{"compound": "rhombohedral In4HgP4S", "space_group": "R3m", "method": "r2SCAN with spin–orbit coupling", "remark": "The undoped crystal's own electrons and holes change the coefficient by 10 μV/K or more up to 10¹⁸ per cm³ at 900 K, and the second set's often at heavier doping and lower temperature too. Those values hang on the gap, and on giving electrons and holes the same relaxation time. r2SCAN usually makes a gap too narrow. HSE06 gives these bands a gap of 1.16 eV", "intrinsic carrier density at 600 K [per cm³]": 6.5e+15, "intrinsic carrier density at 900 K [per cm³]": 1.6e+17}
{"compound": "tetragonal CuAuCo2", "space_group": "P4/mmm", "method": "TPSS", "remark": "doubtful: it includes the strain energy of another functional's geometry", "heat of formation [eV atom⁻¹]": 0.20}